{"compound": "ZnPdSc", "space_group": "Cmcm, No. 63", "method": "DFT-r2SCAN", "resistivity temperature coefficient α at 300 K [% per K]": 0.36, "77 K resistivity [uOhm cm]": 2.9, "ρ_wire (8 nm, 300 K, best of three axes) [uOhm cm]": 23, "current-weighted electron mean free path at 300 K [nm]": 8.0, "Drude momentum relaxation time at 300 K [fs]": 12, "electronic part of the thermal conductivity at 300 K derived from the electrical resistivity via the W–F law [W/m·K]": 42}